DFT results

HSE06 gives AlCdSiN3 (space group P21) (biaxial ε∥ = -3%, (100) plane) a lowest ω_opt(Γ) (< 0 if imaginary) of 119.8 1/cm.
r2SCAN gives In5PAs2Sb2 (space group Imm2) (+1.2% shear strain between [100] and [001]) a lowest ω_opt(Γ) (< 0 if imaginary) of 40.11 1/cm.
r2SCAN gives Mg2GeSiP4 (space group I-4) a lowest ω_opt(Γ) (< 0 if imaginary) of 124.1 1/cm.
PBEsol predicts that CdCs2Cl2Br2 (space group I4/mmm) has a lowest ω_opt(Γ) (< 0 if imaginary) of 38.50 1/cm, a relative permittivity εr (electronic contribution, averaged over directions) of 3.209, a static refractive index n(0) averaged over directions of 1.791 and a birefringence (ne − no) of -0.004.
r2SCAN gives Zn3HgS4 (space group P3m1) (biaxial ε∥ = +2%, (0001) plane) a lowest ω_opt(Γ) (< 0 if imaginary) of 29.19 1/cm, a relative permittivity εr (electronic contribution, averaged over directions) of 6.130 and a static refractive index n(0) averaged over directions of 2.476.
PET-MAD-S 1.6 (machine-learned potential) predicts that Ru2HfB2 (space group I4/mmm) (at 8 gigapascals) has a lowest ω_opt(Γ) (< 0 if imaginary) of 116.1 1/cm.
r2SCAN predicts that Be2CdS2Se (space group C222) has a lowest ω_opt(Γ) (< 0 if imaginary) of 37.42 1/cm, a relative permittivity εr (electronic contribution, averaged over directions) of 7.025 and a static refractive index n(0) averaged over directions of 2.651.
r2SCAN predicts that NbGaO4 (space group I-4) (uniaxially strained by +2% along [110]) has a lowest ω_opt(Γ) (< 0 if imaginary) of 16.97 1/cm, a relative permittivity εr (electronic contribution, averaged over directions) of 2.352 and a static refractive index n(0) averaged over directions of 1.534.
r2SCAN gives NaBaAgGeSe4 (space group I-4) (on the lattice of NaBaAgSnSe4) a lowest ω_opt(Γ) (< 0 if imaginary) of 31.53 1/cm.
PBEsol predicts that PdRu5Si4 (space group P4/mmm) has a lowest ω_opt(Γ) (< 0 if imaginary) of 59.78 1/cm, a ρph(300 K) in the ab plane of 13.93 μΩ-cm, a phonon contribution to the c-axis resistivity at 300 K of 79.91 μΩ-cm, an electron-phonon mass enhancement parameter λ of 0.606 and a mean free path of electrons at 300 K of 8.705 nm.
SOGGA gives GaInSb2 (space group P-4m2) (sheared by +5.4% between the [110] and [001] axes) a lowest ω_opt(Γ) (< 0 if imaginary) of 31.33 1/cm.
r2SCAN+D3(BJ) gives Zr3HfSe6Te2 (space group P3m1) (biaxial ε∥ = -1.5%, (0001) plane) a lowest ω_opt(Γ) (< 0 if imaginary) of 15.93 1/cm.
r2SCAN predicts that Zn2BeSeTe2 (space group P3m1) has a lowest ω_opt(Γ) (< 0 if imaginary) of 43.94 1/cm.
r2SCAN predicts that Cd4Mg2TeSSe4 (space group C2/m) (biaxial ε∥ = -1.5%, (001) plane) has a lowest ω_opt(Γ) (< 0 if imaginary) of 24.78 1/cm.
SevenNet-0 (machine-learned potential) predicts that Rh2Ti2AsP (space group P-4m2) has a lowest ω_opt(Γ) (< 0 if imaginary) of 53.01 1/cm.
PBEsol predicts that InK2H5 (space group P4/mmm) has a lowest ω_opt(Γ) (< 0 if imaginary) of 69.82 1/cm.
PBEsol gives TlGa3Al2N6 (space group P3m1) a lowest ω_opt(Γ) (< 0 if imaginary) of 48.23 1/cm.
PBEsol gives CuInSiS4 (space group I-4) (-0.5% biaxial strain in the (001) plane) a lowest ω_opt(Γ) (< 0 if imaginary) of 83.99 1/cm, a relative permittivity εr (electronic contribution, averaged over directions) of 7.221 and a static refractive index n(0) averaged over directions of 2.687.
PET-OMAD-S (machine-learned potential) predicts that Ga2InP2Sb (space group Imm2) (uniaxially strained by -2.25% along [010]) has a lowest ω_opt(Γ) (< 0 if imaginary) of 49.61 1/cm.
MACE-MPA-0 (machine-learned potential) predicts that MoNbTa4C3 (space group P3m1) has a lowest ω_opt(Γ) (< 0 if imaginary) of 47.20 1/cm.
r2SCAN+D4 gives CdNa2Br4 (space group Cmmm) a lowest ω_opt(Γ) (< 0 if imaginary) of 52.56 1/cm, a relative permittivity εr (electronic contribution, averaged over directions) of 3.037 and a static refractive index n(0) averaged over directions of 1.743.
PBEsol predicts that RuRb2O2Cl4 (space group I4/mmm) (remark: doubtful: two programs disagree under PBEsol) has a lowest ω_opt(Γ) (< 0 if imaginary) of -117.2 1/cm.
MACE-MPA-0 (machine-learned potential) predicts that NiMnCsCl6 (space group P312) has a lowest ω_opt(Γ) (< 0 if imaginary) of 40.89 1/cm.
MACE-MPA-0 (machine-learned potential) gives ZrGeTe (space group P4/nmm) a lowest ω_opt(Γ) (< 0 if imaginary) of 87.60 1/cm.